When Sr2Ca4Sb3F2 (space group I4/mmm) is calculated with r2SCAN+rVV10, the calculated band gap is 0.00 eV.

We ran r2SCAN+rVV10 on ordered AuTe0.5S0.5 (space group Cm) and found that its shear modulus is 12.2 GPa, its Young's modulus is 32.2 GPa, its Poisson ratio is 0.33, its density is 9.52 g/cm³, its hydrostatic bulk modulus is 24.3 GPa and its universal anisotropy index is 6.6.

We ran r²SCAN on SrPtCuSb2 (space group P4/nmm) and found that its interband ε2 (0.5 eV) is 56, its interband ε2 (0.75 eV) is 36, its interband ε2 (1 eV) is 21, its interband ε2 (1.25 eV) is 16, its interband ε2 (1.5 eV) is 14 and its interband ε2 (2 eV) is 7.1.

We ran r²SCAN on B4 Co3 Ru3 Y2 (space group P2/m) and found that its mean Bader charge (Y) is 1.66 e, its mean Bader charge (Co) is -0.09 e, its mean Bader charge (Ru) is -0.47 e and its mean Bader charge (B) is -0.41 e.